Q: What does DFT-LDA give for oxygen replacing fluorine in YSeF in P4/nmm (substituted fraction x = 1/16) (remark: doubtful: it includes the strain energy of another functional's geometry)?
A: The substitution energy is 1.22 eV.

Q: What does DFT-LDA give for lead replacing gallium in Ga4Y3La in P4/mmm (substituted fraction x = 1/16) (remark: doubtful: it includes the strain energy of another functional's geometry)?
A: The substitution energy is 0.33 eV.

Task: estimate the GGA-PBEsol result for chlorine replacing boron in Ru6Hf2B in Fm-3m (substituted fraction x = 1/4) (remark: doubtful).
Answer: substitution energy 2.10 eV

Task: estimate the MACE-MPA-0 (machine-learned potential) result for germanium replacing tin in SnPtRuSc in I-4m2 (substituted fraction x = 1/8).
Answer: substitution energy 0.27 eV

Q: What does GGA-PBEsol give for boron replacing carbon (next to 4 W) in TiW2SiC4 in P3m1 (substituted fraction x = 1/16)?
A: The substitution energy is 0.51 eV.

Q: What does MACE-MPA-0 (machine-learned potential) give for palladium replacing titanium in Au4Ti in C2/m (substituted fraction x = 1/6)?
A: The substitution energy is 1.13 eV.

Q: What does r²SCAN give for yttrium replacing lutetium in M-type TaLuO4 (substituted fraction x = 1/4)?
A: The substitution energy is -0.22 eV.

Q: What does PET-OMAD-S (machine-learned potential) give for bromine replacing selenium (site 4 of 6) in BiSb3Se6 in P2_1/m (substituted fraction x = 1/24)?
A: The substitution energy is -0.36 eV.

Q: What does HSE give for tungsten replacing niobium in A15 RhNb3 (substituted fraction x = 1/24)?
A: The substitution energy is 0.73 eV.

Q: What does GGA-PBEsol give for aluminum replacing silicon (site 1 of 2) in Ge3Si2C in P3m1 (substituted fraction x = 1/18) (remark: doubtful)?
A: The substitution energy is 0.52 eV.

Q: What does N12 give for lead replacing aluminum in Al2Ca3P4 in C2/c (substituted fraction x = 1/8) (remark: doubtful: it includes the strain energy of another functional's geometry)?
A: The substitution energy is 3.00 eV.

Q: What does SOGGA give for iron replacing platinum (site 2 of 2) in Pt2Hf2Se3Te5 in P1 (substituted fraction x = 1/4) (remark: doubtful: it includes the strain energy of another functional's geometry)?
A: The substitution energy is 0.88 eV.